Formula & Space group & Method & Remark & Result \\
\hline
KAgTa$_{2}$O$_{6}$ & R32 & DFT-PBE & doubtful & unit cell volume (hexagonal axes, 30 atoms) 380.6 Å³ \\
Zn$_{2}$SSe & R$\bar{3}$m & DFT-PBEsol & - & unit cell volume (hexagonal axes) 203.8 Å³; number of formula units Z 3; volume per atom 16.98 Å³ \\
In$_{5}$AlN$_{4}$As$_{2}$ & Cm & DFT (LDA) & - & unit cell volume (24 atoms) 421.4 Å³ \\
AuSnAs & C2 & DFT-PBEsol & - & unit cell volume (Z = 4) 290.1 Å³; volume per atom 24.17 Å³ \\
Sb$_{2}$S$_{3}$ & Pnma & PET-MAD-S 1.6+D3(BJ) (machine-learned potential) & - & unit cell volume 490.2 Å³; number of atoms in the cell 20 \\
rock-salt YS & Fm$\bar{3}$m & SevenNet-l3i5 (machine-learned potential) & - & unit cell volume 170.1 Å³; number of atoms in the cell 8 \\
Ir$_{8}$Mg$_{5}$CdSi$_{2}$ & Amm2 & DFT-PBEsol & - & unit cell volume 453.5 Å³; number of formula units Z 2; volume per atom 14.17 Å³ \\
Cs$_{2}$TeO$_{4}$ & I$\bar{4}$2m & DFT-PBEsol & - & unit cell volume 462.2 Å³; number of formula units Z 2 \\
Ga$_{3}$AlSe$_{6}$ & Cm & SevenNet-0 (machine-learned potential) & doubtful: it relaxed to a cell whose proportions differ from the given one's by over 8% & unit cell volume 528.1 Å³; number of formula units Z 2 \\
TiPtSe$_{3}$Te & Cm & r²SCAN+D3(BJ) & - & unit cell volume 275.3 Å³; number of formula units Z 2; volume per atom 22.94 Å³ \\
Sr$_{4}$MnN$_{4}$ & Pnma & DFT-r2SCAN & - & unit cell volume (Z = 4) 699.8 Å³ \\
CsY$_{3}$F$_{10}$ & Fm$\bar{3}$m & DFT-r2SCAN & - & unit cell volume 1594 Å³; number of atoms in the cell 112 \\
CaMgY$_{2}$O$_{8}$ & Cm & DFT-PBEsol & - & unit cell volume 302.4 Å³; number of atoms in the cell 24 \\
CaY$_{8}$ & I4/mmm & DFT-PBEsol & - & unit cell volume (Z = 2) 568.0 Å³; volume per atom 31.56 Å³ \\
Al$_{2}$TaC$_{2}$ & C2/c & r²SCAN+D3(BJ)-ATM & - & unit cell volume 232.7 Å³; number of atoms in the cell 20 \\
Ti$_{3}$PtSi$_{4}$ & Pm & PET-OMAD-S (machine-learned potential) & - & unit cell volume 115.5 Å³; number of formula units Z 1; volume per atom 14.43 Å³ \\
Ba$_{2}$PtPdPb$_{4}$ & Amm2 & DFT-PBEsol & - & unit cell volume 444.1 Å³; number of atoms in the cell 16 \\
ZnTiO3 & P-1 & DFT (LDA) & - & unit cell volume (10 atoms) 136.1 Å³ \\
GdAsO$_{3}$ & P2$_{1}$/c & DFT-r2SCAN & - & unit cell volume 259.6 Å³; number of atoms in the cell 20; volume per atom 12.98 Å³ \\
Co$_{3}$PdSb$_{12}$ & R$\bar{3}$ & DFT-r2SCAN & - & unit cell volume (hexagonal axes) 1156 Å³; number of atoms in the cell 48 \\
NaNiO$_{2}$ & C2/c & r²SCAN+U & - & unit cell volume (Z = 4) 156.5 Å³ \\
BaPtSi$_{3}$ & I4mm & RPBE & - & unit cell volume 204.8 Å³; number of formula units Z 2; volume per atom 20.48 Å³ \\
SrZnNiSi$_{2}$N & F222 & PET-OMat-S (machine-learned potential) & - & unit cell volume (Z = 4) 380.9 Å³ \\
BaLa$_{5}$Sb$_{6}$ & C2/m & r²SCAN+rVV10 & - & unit cell volume (Z = 2) 865.0 Å³ \\
LiLa$_{2}$NbO$_{6}$ & R3 & PBE0 & - & unit cell volume (hexagonal axes) 378.8 Å³; number of atoms in the cell 30 \\
LiFeAs & P$\bar{6}$2m & DFT-PBE & - & unit cell volume 131.5 Å³; number of atoms in the cell 9 \\
rutile ZnF$_{2}$ & P4$_{2}$/mnm & PBE+D3(BJ) & - & unit cell volume (Z = 2) 72.01 Å³; volume per atom 12.00 Å³ \\
Cd2Zn2SnGeO8 & Pmm2 & DFT-PBEsol & - & unit cell volume 172.5 Å³; number of formula units Z 1; volume per atom 12.32 Å³ \\
LaBiO$_{2}$Se & I4mm & HSE06+D3 & - & unit cell volume (Z = 2) 184.4 Å³; volume per atom 18.44 Å³ \\
NiAuAg$_{2}$In$_{2}$ & P3m1 & WC & - & unit cell volume (Z = 1) 103.9 Å³ \\
gamma-Sn$_{3}$N$_{4}$ & - & DFT-r2SCAN & - & unit cell volume 738.1 Å³; number of atoms in the cell 56; volume per atom 13.18 Å³ \\
Si & C2/m & modified Tersoff (force field) & - & unit cell volume 335.1 Å³; number of atoms in the cell 16; volume per atom 20.94 Å³ \\